Computed values

r²SCAN with HSE06 band edges gives Sb(Li) in Li3SbO4 (lithium orthoantimonate) (P2/c) (Wyckoff 2e, x = 0, y = 0.07, z = 0.25) (remark: further charges may be stable) a zero-phonon energy for hole capture at a centre of charge +3 of 2.69 eV, a lattice relaxation energy for hole capture by the +3 charge state of 1.55 eV, an average phonon energy ⟨ħω⟩ for hole trapping at a defect of charge +3 of 66 meV, a HR factor S, lower limit (h⁺ capture, charge state +3) of 23.6, a classical activation barrier to radiationless hole capture at a centre of charge +3 of 0.21 eV and a luminescence peak if a centre of charge +3 captures a hole radiatively of 1.14 eV. r²SCAN with HSE06 band edges predicts that V(O) in Ba5Si8O21 (C2/c) (site (0.2, 0.39, 0.65), multiplicity 8, Wyckoff letter f) (remark: further charges may be stable; The perfect crystal gains by a distortion that a defect or a carrier set off in another calculation, so it is probably unstable at 0 K, and these numbers are for the undistorted form) has a zero-phonon line for electron capture in charge state +2 of 4.25 eV, a d_FC (electron capture, initial charge state +2) of 3.44 eV, a mean phonon energy ħω for electron capture at q = +2 of 27 meV, a lower-bound estimate of the Huang–Rhys parameter S for electron trapping in charge state +2 of 125.6 and a classical NMP barrier (e⁻ capture, initial charge state +2) of 0.05 eV. r²SCAN+rVV10 with HSE06 band edges gives Nb(Hf) in 1T-hafnium(IV) selenide (P-3m1) a zero-phonon line for electron capture in charge state +1 of 0.65 eV, a d_FC (electron capture, initial charge state +1) of 0.25 eV, a mean phonon energy ħω for electron capture at q = +1 of 21 meV, a lower-bound estimate of the Huang–Rhys parameter S for electron trapping in charge state +1 of 12.0, a classical NMP barrier (e⁻ capture, initial charge state +1) of 0.17 eV and a luminescence band maximum for radiative capture of an electron by the defect with charge +1 of 0.41 eV. DFT-HSE06 predicts that Li(i) in β-yttrium(III) fluoride (remark: further charges may be stable) has a zero-phonon energy for hole capture at a centre of charge 0 of 9.17 eV, a lattice relaxation energy for hole capture by the 0 charge state of 1.56 eV, an average phonon energy ⟨ħω⟩ for hole trapping at a defect of charge 0 of 46 meV, a HR factor S, lower limit (h⁺ capture, charge state 0) of 33.5, a classical activation barrier to radiationless hole capture at a centre of charge 0 of 9.30 eV and a luminescence peak if a centre of charge 0 captures a hole radiatively of 7.62 eV. DFT-HSE06 predicts that Sb(Ga) in ordered Ga0.875Al0.125Sb (F-43m) (on the 4a site, fractional coordinates 0, 0, 0) (remark: further charges may be stable) has a zero-phonon line for electron capture in charge state +2 of 0.48 eV, a d_FC (electron capture, initial charge state +2) of 0.13 eV, a mean phonon energy ħω for electron capture at q = +2 of 18 meV, a lower-bound estimate of the Huang–Rhys parameter S for electron trapping in charge state +2 of 7.5, a classical NMP barrier (e⁻ capture, initial charge state +2) of 0.23 eV and a luminescence band maximum for radiative capture of an electron by the defect with charge +2 of 0.35 eV. r²SCAN with HSE06 band edges predicts that P on Si's site in Ag2ZnSiS4 (Pmn21) has a zero-phonon energy for hole capture at a centre of charge -1 of 1.61 eV, a lattice relaxation energy for hole capture by the -1 charge state of 0.87 eV, an average phonon energy ⟨ħω⟩ for hole trapping at a defect of charge -1 of 11 meV, a HR factor S, lower limit (h⁺ capture, charge state -1) of 81.9, a classical activation barrier to radiationless hole capture at a centre of charge -1 of 0.15 eV and a luminescence peak if a centre of charge -1 captures a hole radiatively of 0.73 eV. r²SCAN with HSE06 band edges predicts that Zr on Er's site in NaErS2 (R-3m) (remark: further charges may be stable) has a zero-phonon energy for hole capture at a centre of charge 0 of 2.38 eV, a lattice relaxation energy for hole capture by the 0 charge state of 0.46 eV, an average phonon energy ⟨ħω⟩ for hole trapping at a defect of charge 0 of 33 meV, a HR factor S, lower limit (h⁺ capture, charge state 0) of 13.9, a classical activation barrier to radiationless hole capture at a centre of charge 0 of 2.00 eV and a luminescence peak if a centre of charge 0 captures a hole radiatively of 1.92 eV. r²SCAN with HSE06 band edges predicts that Cl(F) in alpha-potassium acid fluoride (I4/mcm) has a zero-phonon line for electron capture in charge state +2 of 7.46 eV, a d_FC (electron capture, initial charge state +2) of 5.01 eV, a mean phonon energy ħω for electron capture at q = +2 of 66 meV, a lower-bound estimate of the Huang–Rhys parameter S for electron trapping in charge state +2 of 75.4 and a luminescence band maximum for radiative capture of an electron by the defect with charge +2 of 2.44 eV.